Q: What does r2SCAN give for BaSr2MgSi2O8 (P-3m1) (at 300 K)?
A: The lattice thermal conductivity (a) is 2.8 W/(m K), the lattice thermal conductivity (b) is 2.8 W/(m K) and the lattice thermal conductivity (c) is 3.0 W/(m K).

Q: What does r2SCAN+U give for Ca2Mo3O8 (P-1) (for T = 600 K)?
A: The lattice thermal conductivity (a) is 3.5 W/(m K), the lattice thermal conductivity (b) is 4.9 W/(m K) and the lattice thermal conductivity (c) is 3.5 W/(m K).

Q: What does r2SCAN give for PdPtF6 (R-3) (for T = 300 K)?
A: The lattice thermal conductivity is 9.2 W/(m K), the isotopically pure lattice thermal conductivity is 9.2 W/(m K), the lattice thermal conductivity in 100 nm grains is 6.5 W/(m K), the lattice thermal diffusivity is 3.5 mm²/s, the isochoric heat capacity is 2.61 MJ/(m³ K) and the heat capacity weighted anharmonic linewidth percent of frequency is 3.0.

Task: estimate the r2SCAN+rVV10 result for PrOI (P4/nmm) (for T = 600 K).
Answer: lattice thermal conductivity (a) 4.2 W/(m K), lattice thermal conductivity (b) 4.2 W/(m K) and lattice thermal conductivity (c) 0.54 W/(m K)

Task: estimate the r2SCAN result for AlRhF6 (R-3) (for T = 600 K).
Answer: lattice thermal conductivity (a) 7.8 W/(m K), lattice thermal conductivity (b) 7.8 W/(m K) and lattice thermal conductivity (c) 11 W/(m K)

Task: estimate the r2SCAN result for SmOF (R-3m) (at 600 K).
Answer: lattice thermal conductivity 3.7 W/(m K), isotopically pure lattice thermal conductivity 3.8 W/(m K), lattice thermal conductivity in 100 nm grains 2.9 W/(m K), lattice thermal diffusivity 1.3 mm²/s, isochoric heat capacity 2.79 MJ/(m³ K) and heat capacity weighted anharmonic linewidth percent of frequency 5.1

Q: What does r2SCAN+U give for SrCo6O11 (P63/mmc) (for T = 300 K)?
A: The lattice thermal conductivity is 13 W/(m K), the isotopically pure lattice thermal conductivity is 13 W/(m K), the lattice thermal conductivity in 100 nm grains is 7.8 W/(m K), the lattice thermal diffusivity is 4.2 mm²/s, the isochoric heat capacity is 3.04 MJ/(m³ K) and the heat capacity weighted anharmonic linewidth percent of frequency is 0.94.

Task: estimate the r2SCAN result for NaY(SO4)2 (P21/m) (for T = 300 K).
Answer: lattice thermal conductivity (b) 2.3 W/(m K) and lattice thermal conductivity (c) 1.1 W/(m K)

Q: What does r2SCAN give for RbNdW2O8 (C2/c) (for T = 600 K)?
A: The lattice thermal conductivity (a) is 1.7 W/(m K), the lattice thermal conductivity (b) is 1.4 W/(m K) and the lattice thermal conductivity (c) is 1.9 W/(m K).

Task: estimate the r2SCAN result for NZP-type CsHf2(PO4)3 (for T = 600 K).
Answer: lattice thermal conductivity (a) 1.2 W/(m K), lattice thermal conductivity (b) 1.2 W/(m K) and lattice thermal conductivity (c) 1.3 W/(m K)

Task: estimate the r2SCAN result for ThWO4(TeO3) (P21/c) (at 300 K).
Answer: lattice thermal conductivity (a) 2.6 W/(m K), lattice thermal conductivity (b) 1.6 W/(m K) and lattice thermal conductivity (c) 1.4 W/(m K)

Q: What does r2SCAN give for Mn3TiS6 (R3) (for T = 600 K) (remark: metallic, and in good metals electrons carry most of the heat; the lattice part leaves out scattering by electrons, so may be too high)?
A: The lattice thermal conductivity is 1.7 W/(m K), the isotopically pure lattice thermal conductivity is 1.7 W/(m K), the lattice thermal conductivity in 100 nm grains is 1.5 W/(m K), the lattice thermal diffusivity is 0.76 mm²/s, the isochoric heat capacity is 2.21 MJ/(m³ K) and the heat capacity weighted anharmonic linewidth percent of frequency is 6.6.